Q: What does HSEsol give for Cu (Fm-3m)?
A: The unit-cell volume (4 atoms) is 45.80 Å³.